Simulation summary

At the r2SCAN+U+rVV10 level, Li4VBr6F in Cm shows a highest spin moment in any atom-centred sphere of 1.84 Bohr magnetons.
At the r2SCAN+rVV10 level, the (011) surface of NiPS3 in C2/m (ending in S over S, NiP and S) shows an outward relaxation of surface S atoms relative to the slab center of -0.09 Å.